First-principles data

When CaAgZnSn2 in I-4m2 is calculated with r2SCAN, the absorption cross section per unit volume of a small sphere in water from 400 to 700 nm is 11 μm²/μm³ and the absorption cross section per unit volume of a small sphere in water from 700 to 1350 nm is 7.6 μm²/μm³.

We ran r2SCAN on cubic Ti7VN8 in Fm-3m, no. 225 and found that its absorption cross section per unit volume of a small sphere in water from 400 to 700 nm is 40 μm²/μm³ and its absorption cross section per unit volume of a small sphere in water from 700 to 1350 nm is 3.4 μm²/μm³.

We ran r2SCAN on cubic Ba2RhTiO6 in Fm-3m, no. 225 and found that its absorption cross section per unit volume of a small sphere in water from 400 to 700 nm is 5.8 μm²/μm³ and its absorption cross section per unit volume of a small sphere in water from 700 to 1350 nm is 1.1 μm²/μm³.

When tetragonal Ag3SbSe4 in I-42m, no. 121 is calculated with r2SCAN+rVV10, the absorption cross section per unit volume of a small sphere in water from 400 to 700 nm is 7.5 μm²/μm³ and the absorption cross section per unit volume of a small sphere in water from 700 to 1350 nm is 6.8 μm²/μm³.

We ran r2SCAN on orthorhombic Y2NiZn in Amm2, no. 38 and found that its absorption cross section per unit volume of a small sphere in water from 400 to 700 nm is 23 μm²/μm³ and its absorption cross section per unit volume of a small sphere in water from 700 to 1350 nm is 6.0 μm²/μm³.

We ran r2SCAN+rVV10 on Ba5P5I3 in C2/m and found that its absorption cross section per unit volume of a small sphere in water from 400 to 700 nm is 4.5 μm²/μm³ and its absorption cross section per unit volume of a small sphere in water from 700 to 1350 nm is 1.8 μm²/μm³.

We ran r2SCAN on YAu4In in Cmmm and found that its absorption cross section per unit volume of a small sphere in water from 400 to 700 nm is 18 μm²/μm³ and its absorption cross section per unit volume of a small sphere in water from 700 to 1350 nm is 4.5 μm²/μm³.

When TaNb3In in C2/m is calculated with r2SCAN, the absorption cross section per unit volume of a small sphere in water from 400 to 700 nm is 12 μm²/μm³ and the absorption cross section per unit volume of a small sphere in water from 700 to 1350 nm is 4.0 μm²/μm³.

When orthorhombic LaMn2C2 in Fddd, no. 70 is calculated with r2SCAN, the absorption cross section per unit volume of a small sphere in water from 400 to 700 nm is 15 μm²/μm³ and the absorption cross section per unit volume of a small sphere in water from 700 to 1350 nm is 5.9 μm²/μm³.

We ran r2SCAN on monoclinic YMg11In in C2/m, no. 12 and found that its absorption cross section per unit volume of a small sphere in water from 400 to 700 nm is 8.9 μm²/μm³ and its absorption cross section per unit volume of a small sphere in water from 700 to 1350 nm is 2.5 μm²/μm³.

We ran r2SCAN on hexagonal ordered LaCuGe0.5Si0.5 in P-6m2, no. 187 and found that its absorption cross section per unit volume of a small sphere in water from 400 to 700 nm is 15 μm²/μm³ and its absorption cross section per unit volume of a small sphere in water from 700 to 1350 nm is 5.8 μm²/μm³.

When Pd4Cu3Sb in Pmma is calculated with r2SCAN, the absorption cross section per unit volume of a small sphere in water from 400 to 700 nm is 20 μm²/μm³ and the absorption cross section per unit volume of a small sphere in water from 700 to 1350 nm is 4.8 μm²/μm³.

When tetragonal V2CrCoIr2Al2 in P-4m2, no. 115 is calculated with r2SCAN, the absorption cross section per unit volume of a small sphere in water from 400 to 700 nm is 6.8 μm²/μm³ and the absorption cross section per unit volume of a small sphere in water from 700 to 1350 nm is 4.0 μm²/μm³.

We ran r2SCAN on CaLa3Ir2 in Ibam and found that its absorption cross section per unit volume of a small sphere in water from 400 to 700 nm is 18 μm²/μm³ and its absorption cross section per unit volume of a small sphere in water from 700 to 1350 nm is 7.1 μm²/μm³.

When tetragonal Ca2AuIn in P4/mmm, no. 123 is calculated with r2SCAN, the absorption cross section per unit volume of a small sphere in water from 400 to 700 nm is 35 μm²/μm³ and the absorption cross section per unit volume of a small sphere in water from 700 to 1350 nm is 4.1 μm²/μm³.

When monoclinic La4BiSb2As in P2/m, no. 10 is calculated with r2SCAN+rVV10, the absorption cross section per unit volume of a small sphere in water from 400 to 700 nm is 11 μm²/μm³ and the absorption cross section per unit volume of a small sphere in water from 700 to 1350 nm is 4.9 μm²/μm³.

We ran r2SCAN on orthorhombic Zr3Pd3In2Al in Amm2, no. 38 and found that its absorption cross section per unit volume of a small sphere in water from 400 to 700 nm is 14 μm²/μm³ and its absorption cross section per unit volume of a small sphere in water from 700 to 1350 nm is 3.6 μm²/μm³.

We ran r2SCAN on cubic YbTl in Pm-3m, no. 221 and found that its absorption cross section per unit volume of a small sphere in water from 400 to 700 nm is 17 μm²/μm³ and its absorption cross section per unit volume of a small sphere in water from 700 to 1350 nm is 5.4 μm²/μm³.

We ran r2SCAN on tetragonal TiNi6Ga in P4/mmm, no. 123 and found that its absorption cross section per unit volume of a small sphere in water from 400 to 700 nm is 12 μm²/μm³ and its absorption cross section per unit volume of a small sphere in water from 700 to 1350 nm is 2.5 μm²/μm³.

When Ni2Pd3Au in P4/mmm is calculated with r2SCAN, the absorption cross section per unit volume of a small sphere in water from 400 to 700 nm is 17 μm²/μm³ and the absorption cross section per unit volume of a small sphere in water from 700 to 1350 nm is 3.8 μm²/μm³.

We ran r2SCAN+rVV10 on monoclinic Y4PtPTe2 in P2/m, no. 10 and found that its absorption cross section per unit volume of a small sphere in water from 400 to 700 nm is 8.2 μm²/μm³ and its absorption cross section per unit volume of a small sphere in water from 700 to 1350 nm is 15 μm²/μm³.

When orthorhombic CaZn2Ga in Amm2, no. 38 is calculated with r2SCAN, the absorption cross section per unit volume of a small sphere in water from 400 to 700 nm is 13 μm²/μm³ and the absorption cross section per unit volume of a small sphere in water from 700 to 1350 nm is 4.3 μm²/μm³.

When hexagonal CaMn6P4 in P-6m2, no. 187 is calculated with r2SCAN, the absorption cross section per unit volume of a small sphere in water from 400 to 700 nm is 15 μm²/μm³ and the absorption cross section per unit volume of a small sphere in water from 700 to 1350 nm is 5.6 μm²/μm³.

When tetragonal La2Sn in I4/mmm, no. 139 is calculated with r2SCAN, the absorption cross section per unit volume of a small sphere in water from 400 to 700 nm is 13 μm²/μm³ and the absorption cross section per unit volume of a small sphere in water from 700 to 1350 nm is 4.6 μm²/μm³.

When tetragonal La2Au4GaGe3 in P-4m2, no. 115 is calculated with r2SCAN, the absorption cross section per unit volume of a small sphere in water from 400 to 700 nm is 16 μm²/μm³ and the absorption cross section per unit volume of a small sphere in water from 700 to 1350 nm is 7.0 μm²/μm³.

When tetragonal Ca6ZnGa in I4/mmm, no. 139 is calculated with r2SCAN, the absorption cross section per unit volume of a small sphere in water from 400 to 700 nm is 53 μm²/μm³ and the absorption cross section per unit volume of a small sphere in water from 700 to 1350 nm is 4.9 μm²/μm³.

We ran r2SCAN on orthorhombic Y2RhCuGa4 in Amm2, no. 38 and found that its absorption cross section per unit volume of a small sphere in water from 400 to 700 nm is 15 μm²/μm³ and its absorption cross section per unit volume of a small sphere in water from 700 to 1350 nm is 5.3 μm²/μm³.

When La6Mg23 in Fm-3m is calculated with r2SCAN, the absorption cross section per unit volume of a small sphere in water from 400 to 700 nm is 18 μm²/μm³ and the absorption cross section per unit volume of a small sphere in water from 700 to 1350 nm is 3.4 μm²/μm³.

When orthorhombic La5IrSn2 in Pbam, no. 55 is calculated with r2SCAN, the absorption cross section per unit volume of a small sphere in water from 400 to 700 nm is 17 μm²/μm³ and the absorption cross section per unit volume of a small sphere in water from 700 to 1350 nm is 6.4 μm²/μm³.

When orthorhombic LaZn2Ga in Amm2, no. 38 is calculated with r2SCAN, the absorption cross section per unit volume of a small sphere in water from 400 to 700 nm is 12 μm²/μm³ and the absorption cross section per unit volume of a small sphere in water from 700 to 1350 nm is 3.7 μm²/μm³.

We ran r2SCAN on tetragonal HfNb2Mo in P4/mmm, no. 123 and found that its absorption cross section per unit volume of a small sphere in water from 400 to 700 nm is 12 μm²/μm³ and its absorption cross section per unit volume of a small sphere in water from 700 to 1350 nm is 4.4 μm²/μm³.

We ran r2SCAN on ZrNb3Ga2C2 in P3m1 and found that its absorption cross section per unit volume of a small sphere in water from 400 to 700 nm is 12 μm²/μm³ and its absorption cross section per unit volume of a small sphere in water from 700 to 1350 nm is 5.3 μm²/μm³.